| Formula | Space group | System | Functional | Result | experiment |
|---|---|---|---|---|---|
| RbAuI2 | I-42d | - | DFT-PBE | volume 64.1 Å³ per atom | - |
| Er2NiSb2 | P4/nmm | - | DFT-r2SCAN | density 8.87 g/cm³; energy above competing phases 86 meV/atom; states at Fermi level 0.24 per eV per atom | - |
| CsS2O6 | Fd-3m | - | DFT-PBE | lowest optical phonon at the zone centre (negative if imaginary) -516.2 cm⁻¹ | - |
| Ni7O8 | C2/m | - | r2SCAN+U | largest atomic moment 1.67 μB; magnetisation 0.33 T; size of the spin polarisation at Fermi level 100 %; lead of parallel spins over the best other order -53 meV per magnetic atom | - |
| Cs4KThP3 | C2/m | - | DFT-HSE06 | computed least direct gap 1.70 eV | - |
| ZrRhBi | F-43m | - | r2SCAN+rVV10 | density 10.29 g/cm³; energy above competing phases -226 meV/atom; cohesive energy 5.62 eV/atom | - |
| CuTaBr3Cl3 | R3 | - | DFT-HSE06 | computed band gap 2.05 eV | - |
| V5Te4 | C2/m | wavelength: 633, thickness: 10 | DFT-r2SCAN | share of sunlight that a flat surface absorbs 61 %; transmittance of daylight through a film 10 nm thick 36 %; width of the hyperbolic range of photon energy 0.00 eV; contrast of the reflectance between polarisations at 633 nm 2 points; mean absorption of a small sphere in water from 400 to 700 nm 9.6 μm² per μm³; mean absorption of a small sphere in water from 700 to 1350 nm 3.5 μm² per μm³ | - |
| Zn2SSe | P-4m2 | ε_biax = +1.5% in the (001) plane | GW (G0W0@PBE) | computed band gap 2.60 eV | - |
| AlBN2 | P-4m2 | - | PBEsol on HSE06 bands + spin-orbit coupling | hole mobility at 300 K (in the basal plane) 106.3 cm²/(V s); hole mobility at 300 K (along c) 65.81 cm²/(V s); hole mobility at 300 K (in the strained plane, on average) 106.3 cm²/(V s); hole mobility at 300 K (normal to the strained plane) 65.81 cm²/(V s) | - |
| barium fluorohydride | P4/nmm | - | r2SCAN+rVV10 | energy of formation -2.39 eV per atom | - |
| CsRbKSb | F-43m | - | r2SCAN+rVV10 | density 3.85 g/cm³; energy above competing phases 2 meV/atom; cohesive energy 1.91 eV/atom | - |
| Cs4PdPb4 | P42/n | - | DFT-r2SCAN | density 5.92 g/cm³; energy above competing phases 32 meV/atom; cohesive energy 2.36 eV/atom | - |
| BaPdPbBi | Cmcm | - | PBEsol with the coupling to phonons | Sommerfeld coefficient γ 7.49 mJ/(mol K²) | - |
| BaV3O6 | R3m | - | PBE+U | largest spin moment on one atom 1.730 μB | - |
| perovskite KCuF3 | I4/mcm | bands: r2scan | DFT-r2SCAN | width of the frontier d band 2.82 eV; strongest hopping in the frontier d bands 0.375 eV; dimensions in which the strong hoppings join the ions 3; spread of the frontier d orbitals' levels 1.50 eV | - |
| (001)-oriented Cu2Al2SeS3 surface | C2 | against: water | r2SCAN+rVV10 | surface semilocal ionisation energy 5.54 eV; surface semilocal electron affinity 3.46 eV | - |
| HfGe3O8 | Cmmm | - | HSE06@PBE | computed band gap 3.67 eV | - |
| LiMgIn5 | P4/mmm | - | DFT-r2SCAN | shear modulus 8 GPa; Young's modulus 22 GPa | - |
| CuPt-ordered GaAlAs2 | R3m | +1.5% uniaxial strain along [0001] | GFN1-xTB (tight binding) | lowest optical phonon at the zone centre (negative if imaginary) 45.89 cm⁻¹ | - |
| Co2RhAl3 | P-3m1 | - | DFT-PBE | energy of mixing from CoAl and RhAl in the Pm-3m structure 22.50 meV/atom | - |
| α-elemental tin | - | ε_biax = -3% in the (001) plane | DFT-PBEsol | density 5.806 g/cm³; mean distance to the nearest neighbour 2.807 Å; shortest distance from Sn to its first shell of neighbours 2.807 Å; longest distance from Sn to its first shell of neighbours 2.807 Å; strain normal to the (001) plane 3.174 % | unstrained Sn (grey, cubic, Fd-3m): density = 5.8 g/cm³ (298 K) |
| RhTeCl | P2/m | no spin | r2SCAN+rVV10 | volume 23.3 Å³ per atom | - |
| Ba2CuO2Br | R-3m | - | DFT-HSE06 | computed band gap 3.82 eV | - |
| LaMgPt | P-62m | - | DFT-r2SCAN | volume 23.5 Å³ per atom | - |
| ZrSnSe4 | P2/m | sheet, number of layers: 3 | PBE+D3(BJ) | cleavage energy 0.42 J/m² | - |
| Ni3Be2Zn | Cmmm | - | DFT-r2SCAN | net moment 0.00 μB per atom | - |
| ScTiSiP | Pmmn | - | DFT-r2SCAN | bulk modulus 120 GPa | - |
| (110)-oriented zinc-blende SiGe surface | F-43m | 17.7 Å slab, dangling bonds saturated with H | DFT-PBEsol | surface electron affinity 3.66 eV | - |
| BaSr4CaO6 | Pmmm | - | a calculation of effective masses (r2SCAN on HSE06's structure, without spin-orbit coupling) | hole mass in the lightest direction 0.31 mₑ; holes' distance to the next band at their edge 0.36 eV; electrons' least distance to the next band, among the states near their edge 0.06 eV; holes' least distance to the next band, among the states near their edge 0.27 eV | - |
| hafnium zirconate | Pc | (001) in-plane biaxial strain of -2.4%, no out-of-plane cell relaxation | DFT-PBE | computed smallest direct gap 4.209 eV | - |
| TlAgP2S6 | C2 | - | r2SCAN+rVV10 | energy of formation -0.28 eV per atom | - |